We ran r2SCAN+U on Cu$_{12}$Ag$_3$NaO$_8$ (R$\bar{3}$m, No. 166) and found that its unit cell volume (hexagonal axes, 72 atoms) is 1025 Å³.
We ran DFT-PBEsol on ordered GaP$_{0.5}$As$_{0.5}$ (R$\bar{3}$m, No. 166) and found that its unit cell volume (hexagonal axes) is 517.6 Å³ and its number of atoms in the cell is 24.
We ran DFT-r2SCAN on NiPtCu3 (Pnma) and found that its unit cell volume (Z = 4) is 242.2 Å³.
We ran HSEsol on Cd$_7$SrRb$_{24}$I$_{40}$ (I$\bar{4}$m2, No. 119) and found that its unit cell volume (Z = 2) is 6330 Å³.
We ran DFT-r2SCAN on SnSc$_2$P (R$\bar{3}$m, No. 166) and found that its unit cell volume (hexagonal axes, 12 atoms) is 260.4 Å³.
When nitratine (NaNO$_3$) (R$\bar{3}$c, No. 167) is calculated with DFT-r2SCAN, the unit cell volume (hexagonal axes, Z = 6) is 365.7 Å³.
When PoBiBr (P3m1) is calculated with rVV10, the unit cell volume (3 atoms) is 109.6 Å³ and the volume per atom is 36.55 Å³.
When AlB$_2$N$_3$ (Cmc2$_1$, No. 36) is calculated with MACE-MPA-0 (machine-learned potential), the unit cell volume is 176.7 Å³ and the number of atoms in the cell is 24.